compound	functional	electron mass (in the ab plane) [m_e]	electron mass (along c) [m_e]
beta-cadmium orthotellurate	r2SCAN	0.25	0.26